{"compound": "chalcopyrite InAlAs2", "space_group": "I-42d", "method": "r2SCAN+rVV10", "thermal pressure coefficient along the a axis at 300 K [MPa/K]": 1.0, "b-axis thermal pressure coefficient at 300 K [MPa/K]": 1.0, "compressive thermal stress along c per unit temperature rise in a fixed cell at 300 K [MPa/K]": 0.95}
{"compound": "Fe2P-type Ni2P", "method": "DFT (r2SCAN)", "thermal pressure coefficient along the a axis at 300 K [MPa/K]": 8.7, "b-axis thermal pressure coefficient at 300 K [MPa/K]": 8.7, "compressive thermal stress along c per unit temperature rise in a fixed cell at 300 K [MPa/K]": 10.3}
{"compound": "chalcopyrite CuInSe2", "space_group": "I-42d", "method": "DFT (r2SCAN)", "thermal pressure coefficient along the a axis at 300 K [MPa/K]": 1.6, "b-axis thermal pressure coefficient at 300 K [MPa/K]": 1.6, "compressive thermal stress along c per unit temperature rise in a fixed cell at 300 K [MPa/K]": 1.6}
{"compound": "Nb1 P1", "space_group": "I4_1md", "method": "DFT (r2SCAN)", "thermal pressure coefficient along the a axis at 300 K [MPa/K]": 3.3, "b-axis thermal pressure coefficient at 300 K [MPa/K]": 3.3, "compressive thermal stress along c per unit temperature rise in a fixed cell at 300 K [MPa/K]": 3.0}
{"compound": "Mo1 P1 Zr1", "space_group": "P-62m", "method": "DFT (r2SCAN)", "thermal pressure coefficient along the a axis at 300 K [MPa/K]": 3.8, "b-axis thermal pressure coefficient at 300 K [MPa/K]": 3.8, "compressive thermal stress along c per unit temperature rise in a fixed cell at 300 K [MPa/K]": 4.8}